When ZnIn2SeS3 [P2/m] is calculated with r2SCAN+rVV10 shifted to the HSE06 gap, the calculated absorption onset energy minus bandgap is 0.19 eV, the threshold energy for direct absorption of 10 per micrometer is 3.32 eV, the linear absorption coefficient (direct transitions, 589 nm) is 0.00 per μm and the theoretical maximum power conversion efficiency of a 0.5 μm thick solar cell from direct absorption is 15.2 %.
We ran QSGW with the vertex on Cs2SnTe4Zn [I-42m] and found that its fundamental gap from vertex-corrected quasiparticle self-consistent GW is 2.35 eV and its minimum direct band gap from QSGW with vertex corrections is 2.80 eV.